First-principles data

## NbNO (space group I41md)
r²SCAN results
volume of the unit cell: 158.0 Å³
number of atoms in the cell: 12
volume per atom: 13.16 Å³